Within r2SCAN+rVV10 with HSE06 band edges, WTeS/Mo₀.₂₅W₀.₇₅Se₂ bilayer is found to have a conduction band lineup (WTeS measured from Mo₀.₂₅W₀.₇₅Se₂) of -0.764 eV.